Calculated properties

Formula	Symmetry	Theory	Result
Mo<sub>4</sub>O<sub>4</sub>(PO<sub>4</sub>)<sub>5</sub>	Cc	r2SCAN+U	energy above hull 5 meV/atom; density 3.21 g/cm³
CsNa2PSe4	I-42m	r2SCAN+rVV10	energy above hull 27 meV/atom; cohesive energy 3.12 eV/atom; density 3.60 g/cm³
Sr2MnV2O8(OH)	P21	r2SCAN+U	energy above hull 0.0 meV/atom; density 4.19 g/cm³
KBa<sub>2</sub>NpO<sub>5</sub>	Immm	r2SCAN+U	energy above hull 43 meV/atom; density 5.94 g/cm³
AuPaBr<sub>6</sub>	P-1	r2SCAN+rVV10	energy above hull 16 meV/atom; cohesive energy 3.63 eV/atom; density 5.72 g/cm³; formation energy with spin-orbit coupling -1.184 eV/atom
CsLuGeSe<sub>3</sub>	P2<sub>1</sub>/m	r2SCAN+rVV10	energy above hull 15 meV/atom; cohesive energy 4.34 eV/atom; density 5.48 g/cm³
RbLiLu<sub>2</sub>O<sub>4</sub>	Cmcm	r2SCAN	energy above hull 0.0 meV/atom; cohesive energy 5.86 eV/atom; density 7.64 g/cm³
Ba4GeI4	C2/m	r2SCAN+rVV10	energy above hull 18 meV/atom; cohesive energy 3.73 eV/atom; density 4.46 g/cm³; formation energy with spin-orbit coupling -1.630 eV/atom
CsLiSnAs2	C2/m	r2SCAN+rVV10	energy above hull 39 meV/atom; cohesive energy 2.96 eV/atom; density 4.45 g/cm³; formation energy with spin-orbit coupling -0.563 eV/atom
Ca<sub>3</sub>PuO<sub>6</sub>	R-3	r2SCAN+U	energy above hull 0.0 meV/atom; density 5.09 g/cm³
BiNpCl<sub>6</sub>	R-3	r2SCAN+rVV10	energy above hull 76 meV/atom; cohesive energy 3.72 eV/atom; density 4.66 g/cm³; formation energy with spin-orbit coupling -1.724 eV/atom
La6AtO12	R-3	r2SCAN	energy above hull 0.0 meV/atom; density 6.47 g/cm³; formation energy with spin-orbit coupling -3.035 eV/atom